Simulation summary

Calculations on orthorhombic GaIrLa in Pnma, no. 62 with DFT-r2SCAN yield a unit cell volume of 250.0 Å³, a number of formula units Z of 4 and a volume per atom of 20.83 Å³.
With MACE-MPA-0 (machine-learned potential), we obtain for Lu2LaAlO6 in I4/m a unit cell volume of 262.3 Å³ and a number of atoms in the cell of 20.
With revPBE, we obtain for tetragonal Nb5Si3 in I4/mcm, no. 140 a unit cell volume of 525.1 Å³ and a number of formula units Z of 4.
With vdW-DF3-opt2, we obtain for tetragonal SnCaS2 in P4/nmm, no. 129 a unit cell volume (Z = 2) of 189.7 Å³.
Calculations on α-AlNaO2 with SevenNet-0 (machine-learned potential) yield a unit cell volume (hexagonal axes) of 116.9 Å³ and a number of atoms in the cell of 12.
Calculations on orthorhombic VTiSnN4 in Cmc21, no. 36 with DFT-r2SCAN yield a unit cell volume (Z = 4) of 286.8 Å³.
With DFT (LDA), we obtain for trigonal Al3Ni2Ru in P-3m1, no. 164 a unit cell volume (6 atoms) of 71.81 Å³ and a volume per atom of 11.97 Å³.
With RPBE, we obtain for monoclinic MgGeO3 in C2/m, no. 12 a unit cell volume (20 atoms) of 237.4 Å³.
With DFT-r2SCAN, we obtain for tetragonal CuIr4La2Ge3 in P-4m2, no. 115 a unit cell volume (10 atoms) of 184.3 Å³.
With DFT-r2SCAN, we obtain for orthorhombic SnSr3Ge2F18 in Immm, no. 71 a unit cell volume (Z = 2) of 934.5 Å³.
With DFT-PBEsol, we obtain for orthorhombic Ni2CuPt6WMo2 in Cmmm, no. 65 a unit cell volume (24 atoms) of 335.0 Å³.
Calculations on tetragonal Rb2Ca2SbBi in P4mm, no. 99 with DFT (LDA) yield a unit cell volume (6 atoms) of 231.3 Å³.